First-principles data

formula  space group  case  method  remark  result
monoclinic YCuSe2  C2/m  Y self-interstitial  r²SCAN with HSE06 band edges  further charges may be stable  zero phonon line (electron capture at charge +3) 1.15 eV; relaxation energy (electron capture at charge +3) 0.25 eV; mean phonon energy (electron capture at charge +3) 16 meV; classical barrier to nonradiative capture (electron capture at charge +3) 0.82 eV; emission peak if radiative (electron capture at charge +3) 0.90 eV; emission width at 300 K (electron capture at charge +3) 0.27 eV
Li4SnO4  Cmcm  -  r2SCAN  -  electron density of states mass 0.54 m_e; effective density of conduction states at 300 K 9.9e+18 per cm³; distance to the next conduction band 1.59 eV; hole mass 3.7 m_e; hole density of states mass 5.0 m_e; effective density of valence states at 300 K 2.8e+20 per cm³
Hg2Ge2PAs3  C2  -0.5% biaxial strain in the (001) plane  SG4  -  energy relative to the unstrained cell 0.511 meV/atom; mean in-plane stress, positive in tension -0.608 GPa
tetragonal Fe3Rh  P4/mmm  -  r2SCAN  -  mean Bader charge (Fe) 0.28 e; mean Bader charge (Rh) -0.83 e
rhombohedral Hf3VFe8  R3m  -  r2SCAN  -  net magnetic moment 1.2 μB per atom
InSiO3  P-31m  F on O's site  r²SCAN with HSE06 band edges  -  zero phonon line (hole capture at charge 0) 3.25 eV; relaxation energy (hole capture at charge 0) 1.25 eV; mean phonon energy (hole capture at charge 0) 40 meV; classical barrier to nonradiative capture (hole capture at charge 0) 0.80 eV; emission peak if radiative (hole capture at charge 0) 2.00 eV; emission width at 300 K (hole capture at charge 0) 0.65 eV
orthorhombic Rb2NaCdCl5  Cmc2_1  -  HSE06  -  theoretical least direct gap 4.92 eV; theoretical band gap with spin-orbit coupling 4.91 eV
Ag6CuCl8  P-1  -  r²SCAN+U+rVV10  -  net magnetic moment 0.0 μB per atom
cubic LuNi2O4  Fd-3m  -  HSE06  -  theoretical gap of one spin 5.15 eV
monoclinic TlFeCr2O8  C2/m  -  r²SCAN+U  -  theoretical band gap 2.2 eV
orthorhombic Y2SiP  Cmcm  -  r2SCAN  -  interband ε2 (3 eV) 13; interband ε2 (5 eV) 8.1
Mg3HgS3Se  Cm  -  LDA  -  mean electron effective mass 0.16 electron masses